Simulation summary

- rhombohedral Sb2Te3 (space group R-3m): HSE06 with spin-orbit coupling band gap by HSE06 with spin-orbit coupling 0.19 eV, inversion energy by HSE06 (negative if inverted) -0.26 eV, topological band gap by HSE06 0.19 eV